Calculated properties

Task: estimate the r2SCAN with HSE06's shift result for glassy 57Bi2O3-22Ta2O5-21Nb2O5 (mol%) (remark: a learned potential made the glass).
Answer: computed optical gap E_opt from Tauc extrapolation 3.786 eV and refractive index at a wavelength of 633 nm 2.283

Task: estimate the r2SCAN with HSE06's shift result for glassy Ge36As15Se44S5 (remark: a learned potential made the glass; this method failed a lab check: Tauc gap, between like materials).
Answer: computed optical gap E_opt from Tauc extrapolation 1.05 eV

Q: What does r2SCAN with HSE06's shift give for glassy Ag8Se92 (remark: a learned potential made the glass; this method failed a lab check: Tauc gap, between like materials)?
A: The computed optical gap E_opt from Tauc extrapolation is 1.035 eV.

Q: What does r2SCAN with HSE06's shift give for glassy 74Ta2O5-26Al2O3 (mol%) (remark: a learned potential made the glass)?
A: The computed optical gap E_opt from Tauc extrapolation is 4.704 eV and the refractive index at a wavelength of 633 nm is 1.986.

Q: What does r2SCAN with HSE06's shift give for amorphous Al57Ta34Si9 oxide (remark: a learned potential made the glass)?
A: The computed optical gap E_opt from Tauc extrapolation is 5.041 eV and the refractive index at a wavelength of 633 nm is 1.810.

Task: estimate the r2SCAN with HSE06's shift result for amorphous Si22Ge19Se45S14 (remark: a learned potential made the glass; this method failed a lab check: Tauc gap, between like materials).
Answer: computed optical gap E_opt from Tauc extrapolation 1.991 eV

Q: What does r2SCAN with HSE06's shift give for amorphous Nb57Pb22Ba21 oxide (remark: a learned potential made the glass)?
A: The computed optical gap E_opt from Tauc extrapolation is 4.000 eV and the refractive index at a wavelength of 633 nm is 2.051.

Task: estimate the r2SCAN with HSE06's shift result for amorphous La50Y50 oxide (remark: a learned potential made the glass).
Answer: computed optical gap E_opt from Tauc extrapolation 5.01 eV and refractive index at a wavelength of 633 nm 2.031

Task: estimate the r2SCAN with HSE06's shift result for amorphous Si57Sr35Al8 oxynitride with 36% N (remark: a learned potential made the glass).
Answer: computed optical gap E_opt from Tauc extrapolation 4.836 eV and refractive index at a wavelength of 633 nm 1.763

Q: What does r2SCAN with HSE06's shift give for amorphous Al35Ti35La30 oxide (remark: a learned potential made the glass)?
A: The computed optical gap E_opt from Tauc extrapolation is 4.535 eV and the refractive index at a wavelength of 633 nm is 2.012.

Q: What does r2SCAN with HSE06's shift give for amorphous Si61Y39 oxynitride with 31% N (remark: a learned potential made the glass)?
A: The computed optical gap E_opt from Tauc extrapolation is 4.72 eV and the refractive index at a wavelength of 633 nm is 1.871.

Task: estimate the r2SCAN with HSE06's shift result for amorphous Si51Ca49 oxynitride with 34% N (remark: a learned potential made the glass).
Answer: computed optical gap E_opt from Tauc extrapolation 4.840 eV and refractive index at a wavelength of 633 nm 1.801